Calculated properties

crystal; symmetry; theory; result
potassium thallium holmium chloride (KTl₂HoCl₆); R-3, no. 148; r²SCAN+rVV10; "K 3p electron count per atom (filled states) 6.0; barycentre of the filled part of the K 3p band referenced to the valence band edge E_v -11.35 eV; Tl 6s electron count per atom (filled states) 2.0; barycentre of the filled part of the Tl 6s band referenced to the valence band edge E_v -2.70 eV; Tl 6p electron count per atom (filled states) 0.7; Ho 5d electron count per atom (filled states) 1.7"
HgGa₄As₄S; R3m, no. 160; r2SCAN meta-GGA; bulk modulus 69 GPa